compound; space group; functional; remark; highest-frequency Γ mode without LO–TO splitting [1/cm]
YPd2In; Fm-3m; DFT (PBEsol); without LO-TO splitting; 175